First-principles data

formula & space group & theory & conventional cell volume [Å³] & number of atoms in the cell \\
\hline
Ag₃PS₄ & Pmn2₁ & PET-OMat-S (machine-learned potential) & 350.7 & 16 \\